V2Mn2Ga (Pm) was studied in r2SCAN, where its E_hull equals 32 meV per atom, its cohesion energy equals 3.98 eV atom⁻¹, its D(E_F) equals 0.38 per eV per atom, its band value of the electronic specific heat coefficient equals 4.55 mJ/(mol K²) and its crystallographic density D_x equals 6.88 g/cc.
Within r2SCAN, Ca₂ZnIn₅ (I4/mmm) is found to have an E_hull of 108 meV per atom, a cohesion energy of 2.55 eV atom⁻¹, a D(E_F) of 0.43 per eV per atom, a band value of the electronic specific heat coefficient of 8.08 mJ/(mol K²) and a crystallographic density D_x of 6.09 g/cc.
Within r2SCAN, Ta₂Cr₃Si (R3̄m) is found to have an E_hull of 41 meV per atom, a cohesion energy of 5.44 eV atom⁻¹, a D(E_F) of 0.33 per eV per atom, a band value of the electronic specific heat coefficient of 4.62 mJ/(mol K²), a crystallographic density D_x of 11.12 g/cc and a heat of formation with spin-orbit effects included of -0.269 eV atom⁻¹.
Within r2SCAN, Ti₃MoGa₂ (Cmmm) is found to have an E_hull of 0.0 meV per atom, a cohesion energy of 4.71 eV atom⁻¹, a D(E_F) of 0.29 per eV per atom, a band value of the electronic specific heat coefficient of 4.14 mJ/(mol K²) and a crystallographic density D_x of 6.73 g/cc.
Within r2SCAN, WBe₁₂ (I4/mmm) is found to have an E_hull of 0.0 meV per atom, a cohesion energy of 4.23 eV atom⁻¹, a D(E_F) of 0.09 per eV per atom, a band value of the electronic specific heat coefficient of 2.9 mJ/(mol K²), a crystallographic density D_x of 4.47 g/cc and a heat of formation with spin-orbit effects included of -0.101 eV atom⁻¹.
Within r2SCAN, Th2Ni17-type Y₂Co₁₇ is found to have an E_hull of 2 meV per atom, a cohesion energy of 4.73 eV atom⁻¹, a D(E_F) of 0.90 per eV per atom, a band value of the electronic specific heat coefficient of 40.1 mJ/(mol K²) and a crystallographic density D_x of 8.22 g/cc. As measured, it has a density of 8.003 g/cm³ (Th2Ni17 type, X-ray density).
NaMgZnF6 (P42nm) was studied in r2SCAN, where its E_hull equals 68 meV per atom, its cohesion energy equals 3.82 eV atom⁻¹, its D(E_F) equals 0.77 per eV per atom, its band value of the electronic specific heat coefficient equals 16.38 mJ/(mol K²) and its crystallographic density D_x equals 3.53 g/cc.
Within r2SCAN, MgGaSn2 (P4/mmm) is found to have an E_hull of 174 meV per atom, a cohesion energy of 2.70 eV atom⁻¹, a D(E_F) of 0.44 per eV per atom, a band value of the electronic specific heat coefficient of 4.12 mJ/(mol K²), a crystallographic density D_x of 5.96 g/cc and a heat of formation with spin-orbit effects included of 0.070 eV atom⁻¹.